Computed values

Crystal  Space group  Method  Result
Ba8As4OF2  I4/mmm, No. 139  r2SCAN+rVV10  average Bader charge of Ba 1.37 e; average Bader charge of As -1.92 e; average Bader charge of O -1.47 e; average Bader charge of F -0.88 e
CsInNpCl6  P312  r2SCAN+U  average Bader charge of Cs 0.91 e; average Bader charge of In 0.84 e; average Bader charge of Np 2.36 e; average Bader charge of Cl -0.68 e
SrIr4P3  P4/mmm, No. 123  r²SCAN  average Bader charge of Sr 1.46 e; average Bader charge of Ir -0.31 e; average Bader charge of P -0.07 e
Ta8Al7  P4_2/mnm, No. 136  r²SCAN  average Bader charge of Ta -0.08 e; average Bader charge of Al 0.09 e